NbCuTe₂ (P2₁/m); PBEsol; unit cell volume (Z = 2): 173.1 Å³
Rb₂La₂S₃ (R3̄m); vdW-DF-cx; unit cell volume (hexagonal axes): 705.4 Å³; number of formula units Z: 3
LuVCo₄ (F4̄3m); r2SCAN (remark: doubtful); unit cell volume: 327.4 Å³; number of atoms in the cell: 24; volume per atom: 13.64 Å³
Ta₂Nb₂TiMoN₆ (P6̄); r2SCAN; unit cell volume: 133.6 Å³; number of atoms in the cell: 12; volume per atom: 11.13 Å³
WRhIr4 (Cmmm); r2SCAN; unit cell volume (12 atoms): 172.0 Å³
MgIn₂SnN₄ (Pm); MACE-MPA-0 (machine-learned potential); unit cell volume: 122.0 Å³; number of formula units Z: 1; volume per atom: 15.25 Å³
Mo₂SeTe₃ (P3m1); PBE+D3(BJ); unit cell volume: 137.7 Å³; number of formula units Z: 1
AlCo (Pnma); MACE-MPA-0 (machine-learned potential); unit cell volume (Z = 4): 96.18 Å³; volume per atom: 12.02 Å³
BiCrF₆ (R3̄); r2SCAN (remark: doubtful: it relaxed to a cell whose proportions differ from the given one's by over 8%); unit cell volume (hexagonal axes, Z = 3): 346.3 Å³
BaNiCoO₄ (R3̄); r2SCAN+U; unit cell volume (hexagonal axes): 626.2 Å³; number of formula units Z: 6
Cs4Ge9 (I4mm); HSE06; unit cell volume: 976.8 Å³; number of formula units Z: 2; volume per atom: 37.57 Å³
AgGaSn₂O₆ (R3); SevenNet-0 (machine-learned potential); unit cell volume (hexagonal axes, 30 atoms): 369.6 Å³
Cd2SnS2Te (P-3m1); PET-OMAD-S (machine-learned potential); unit cell volume: 140.0 Å³; number of atoms in the cell: 6; volume per atom: 23.34 Å³
Sr₃CuIrO₆ (C2/c); PET-OMat-S (machine-learned potential); unit cell volume: 625.0 Å³; number of atoms in the cell: 44; volume per atom: 14.21 Å³
VHI (P6₃/mmc); SevenNet-0 (machine-learned potential); unit cell volume (Z = 2): 139.3 Å³; volume per atom: 23.22 Å³
Cd3STe2 (I4/mmm); PET-MAD-S 1.6 (machine-learned potential); unit cell volume: 311.0 Å³; number of formula units Z: 2
ScGaAl2N4 (Cmmm); r2SCAN+rVV10; unit cell volume (16 atoms): 150.0 Å³; volume per atom: 9.376 Å³
Os2PO5 (I41/amd); SCAN+rVV10; unit cell volume (32 atoms): 372.5 Å³
Co₂NiCu₃ (P3m1); r2SCAN; unit cell volume (Z = 1): 66.78 Å³; volume per atom: 11.13 Å³
ordered Mg₀.₉₃₇₅Zn₀.₀₆₂₅SnAsP (C2); HSEsol; unit cell volume: 3268 Å³; number of atoms in the cell: 128
Cs3KAu2Bi2 (Pm); HSE06; unit cell volume: 344.7 Å³; number of atoms in the cell: 8
Co₃Cu₃Al₂ (R3̄m); SevenNet-l3i5 (machine-learned potential); unit cell volume (hexagonal axes): 282.9 Å³; number of atoms in the cell: 24
Sc₂InAlO₆ (P6̄m2); PBEsol; unit cell volume: 116.1 Å³; number of formula units Z: 1
ordered GeSe₀.₈S₀.₂ (Cmc2₁); r2SCAN+rVV10; unit cell volume: 1863 Å³; number of atoms in the cell: 80
AgAl₅ (P1̄); r2SCAN; unit cell volume (Z = 1): 97.26 Å³; volume per atom: 16.21 Å³
K3Cl2Br (P-6m2); PBE+D3(BJ); unit cell volume (6 atoms): 194.2 Å³
Rh₂ZnIn (P4/mmm); LDA; unit cell volume (4 atoms): 57.41 Å³
Ni2HfO4 (Cmcm); r2SCAN+U; unit cell volume (28 atoms): 279.7 Å³
NiPbC (F4̄3m); PBE; unit cell volume: 192.0 Å³; number of atoms in the cell: 12
KNa₂SbCl₆ (P4/m); PBE+D3(BJ); unit cell volume (10 atoms): 308.1 Å³
Tl₂SnF₆ (P3̄m1); PBEsol; unit cell volume: 151.4 Å³; number of atoms in the cell: 9
calcium indate (Cmcm); r2SCAN+D4; unit cell volume (Z = 4): 351.4 Å³